First-principles data

Within r2SCAN with HSE06 band edges, a Sr vacancy in Sr3GeO5 (P4/ncc) (Wyckoff position 8f (0.06, 0.94, 0.25)) is found to have a number of unpaired electrons in the 0 charge state of 0.00, a number of unpaired electrons in the -1 charge state of 1 and a number of unpaired electrons in the -2 charge state of 0.00.
Within DFT-r2SCAN, a neutral Se vacancy in Sr4GeSe2 (I-42d) is found to have a total magnetic moment difference (cell with one vacancy minus perfect cell) of 0.00 μ_B.
Within r2SCAN+rVV10 shifted to the HSE06 gap, C2H3Cl3 (Pnma) is found to have a n_a(589 nm) of 1.61, a n_b(589 nm) of 1.71 and an index of refraction along c at a wavelength of 589 nm of 1.71.
Within DFT (LDA), Ba2SiS4 (Ama2) (at the lattice parameters of Sr2SiS4) is found to have a calculated minimum direct energy gap of 2.893 eV.
Heusler LiAg2In (Fm-3m) was studied in DFT-r2SCAN, where its K_0 equals 70 GPa.
Within r2SCAN+U, MgMn2F6 (P42/mnm) (at a temperature of 300 K) is found to have a κ_ph ∥ a of 6.3 W m-1 K-1, a κ_L along b of 6.3 W m-1 K-1 and a phonon thermal conductivity parallel to c of 7.5 W m-1 K-1.
Within r2SCAN+rVV10 with HSE06 band edges, TiSi2 (010) (Cmcm) on top of cubic Na2Se (110), lattice match 2 (remark: this method failed a lab check: a barrier's change between two metals on one substrate) is found to have a barrier height Φ_Bn of 0.357 eV and a barrier height Φ_Bp of 2.59 eV.
C15 NbCr2 (Fd-3m) was studied in DFT-r2SCAN, where its calculated band-gap energy equals 0.00 eV.